First-principles data

DFT-r2SCAN predicts that Dion–Jacobson CsBiNb₂O₇ has an atomic volume of 15.6 A^3/atom.

DFT-r2SCAN gives TiW₈Si (Cmmm) an atomic volume of 15.5 A^3/atom.

r2SCAN+rVV10 predicts that Li₁₁MgFe₁₂Se₁₂S₁₂ (C2) has an atomic volume of 21.1 A^3/atom.

r2SCAN+rVV10 gives AsTe₃ (R-3m) an atomic volume of 28.4 A^3/atom.